Simulation summary

According to rev-vdW-DF2, GeTe3I2 [R-3m] has a magnetic moment of 0.00 μB per formula unit. At the r2SCAN+rVV10 level, NbAgI6 [P-31c, No. 163] shows a net moment per formula unit of 0.00 μB. According to vdW-DF3-opt2, Ag3K2Cl [P321, No. 150] has a total spin moment of 0.00 μB/formula unit. According to DFT-r2SCAN, InTaN [Pmm2] has a magnetic moment of 0.00 μB/formula unit. According to PBEsol+U, V2Mn2O7 [C2/m, No. 12] has a magnetic moment of 10.00 μB per formula unit. At the DFT-r2SCAN level, PtZn3O5 [Pmn21, No. 31] shows a net magnetic moment of 0.00 μB per formula unit. At the DFT-PBE level, Pb2AuNi6Cs4 [R-3m, No. 166] (remark: another spin order may be lower) shows a net moment per formula unit of 3.73 μB. At the r2SCAN+U+rVV10 level, FeAgRb2Cl6 [I4/m, No. 87] shows a total magnetic moment per formula unit of 0.00 μB. At the DFT-HSE06 level, AlMgSbTe [Pna21, No. 33] shows a total spin moment of 0.00 μB/formula unit. At the DFT-r2SCAN level, Rb2Co3O10S2 [C2/m, No. 12] shows a net moment per formula unit of 3.00 μB. At the DFT-PBEsol level, NbTi5Te8 [Pm, No. 6] shows a net magnetic moment of 0.00 μB per formula unit. According to HSEsol, C15 PuNi2 [Fd-3m] (remark: other calculations of this phase find no net moment) has a net moment per formula unit of 5.02 μB.